Q: What does PBEsol give for Bi2Sb2STe5 (space group Cm)?
A: The cell volume V is 627.3 Å³ and the number of atoms in the cell is 20.

Q: What does r²SCANh give for orthorhombic perovskite neodymium gallium oxide?
A: The conventional cell volume is 229.6 Å³, the number of formula units Z is 4 and the volume per atom is 11.48 Å³.

Q: What does r2SCAN give for Al₄Si (space group I4/m, #87)?
A: The unit cell volume (Z = 2) is 154.1 Å³.

Task: estimate the PBEsol result for HfRuGe (space group P6̄m2, #187).
Answer: unit cell volume 48.70 Å³ and number of formula units Z 1